First-principles data

When tetragonal chromium monoboride in I4₁/amd is calculated with r2SCAN meta-GGA, the linear thermal expansion coefficient αa at room temperature is 7.9 ppm/°C, the thermal expansion coefficient along the b axis at room temperature is 7.9 ppm/°C and the lattice thermal expansion coefficient (1/c)(dc/dT) at room temperature is 4.2 ppm/°C. Experimentally, CrB (CrB type, Cmcm) has a linear thermal expansion coefficient of 12.3 10⁻⁶/K.
We ran r2SCAN meta-GGA on BaTe2O6 in Cmcm and found that its linear thermal expansion coefficient αa at room temperature is 10.3 ppm/°C, its thermal expansion coefficient along the b axis at room temperature is 24.0 ppm/°C and its lattice thermal expansion coefficient (1/c)(dc/dT) at room temperature is 5.6 ppm/°C.
When mu-Ta₇Fe₆ is calculated with r2SCAN meta-GGA, the linear thermal expansion coefficient αa at room temperature is 7.3 ppm/°C, the thermal expansion coefficient along the b axis at room temperature is 7.3 ppm/°C and the lattice thermal expansion coefficient (1/c)(dc/dT) at room temperature is 3.6 ppm/°C.
When tetrapalladium sulfide in P4̄2₁c is calculated with r2SCAN meta-GGA, the linear thermal expansion coefficient αa at room temperature is 12.5 ppm/°C, the thermal expansion coefficient along the b axis at room temperature is 12.5 ppm/°C and the lattice thermal expansion coefficient (1/c)(dc/dT) at room temperature is 22.0 ppm/°C.
When LaFeSi in P4/nmm is calculated with r2SCAN meta-GGA, the linear thermal expansion coefficient αa at room temperature is 9.7 ppm/°C, the thermal expansion coefficient along the b axis at room temperature is 9.7 ppm/°C and the lattice thermal expansion coefficient (1/c)(dc/dT) at room temperature is 13.0 ppm/°C.